Simulation summary

formula & symmetry & case & functional & remark & result \\
\hline
Zr$_4$MgN$_6$ & #2 & - & DFT (r2SCAN) & - & density ρ 5.55 g cm⁻³; energy above the convex hull of competing phases 23 meV per atom; E$_{coh}$ per atom 6.55 eV atom⁻¹ \\
TiGeO$_4$ & #65 & Ge$_{i}$, in the growth limit that most favours this defect & r2SCAN with HSE06 band edges & further charges may be stable & defect formation energy ΔH$_D$,q (q = +4, E$_F$ = E$_V$) -7.17 eV; defect formation energy ΔH$_D$,q (q = +3, E$_F$ = E$_V$) -4.77 eV \\
K2SrPuF8 & I-4m2 & - & r2SCAN shifted to the HSE06 gap & - & long-wavelength refractive index 1.49; high-frequency dielectric constant 2.21; refractive index at a wavelength of 589 nm 1.50; long-wavelength Δn 0.006; optical anisotropy Δn (589 nm) 0.007; ν$_d$ 74 \\
Al$_6$AgPdBa$_2$ & #166 & - & DFT (r2SCAN) & - & ⟨q$_{Bader}$⟩(Ba) 1.19 e; ⟨q$_{Bader}$⟩(Pd) -3.62 e; ⟨q$_{Bader}$⟩(Ag) -1.57 e; ⟨q$_{Bader}$⟩(Al) 0.47 e \\